crystal; symmetry; theory; double refraction; n; experiment
orthorhombic barium tantalum oxide (Ba₂Ta₂O₇); Cmcm, orthorhombic; r2SCANh, of the electrons alone, at long wavelengths; 0.110; 2.033; -
triclinic yttrium actinium beryllium oxide (YAc₃Be₄O₁₀); P1, triclinic; r2SCAN, of the electrons alone, at long wavelengths; 0.040; 1.995; -
orthorhombic gallium protactinium nitride (GaPa₃N₆); Cmc2₁, orthorhombic; r2SCANh, of the electrons alone, at long wavelengths; 0.075; 2.913; -
chalcopyrite ZnSnP2; I-42d; r2SCAN, of the electrons alone, at long wavelengths; 0.010; 3.246; -
monoclinic InSi₂P; P2₁/m, monoclinic; r2SCAN, of the electrons alone, at long wavelengths; 0.197; 3.349; -
wurtzite zinc telluride; -; r2SCAN, of the electrons alone, at long wavelengths; 0.029; 2.764; ZnTe (cubic, F-43m): refractive index 2.99 (at 633 nm)
orthorhombic Al₅Ga₂P₅S₃; Pmc2₁, orthorhombic; r2SCANh, of the electrons alone, at long wavelengths; 0.110; 2.508; -
cubic barium hafnium zirconium oxide (Ba₈Hf₃Zr₅O₂₄); Pm3̄m, cubic; r2SCAN, of the electrons alone, at long wavelengths; 0.000; 2.105; -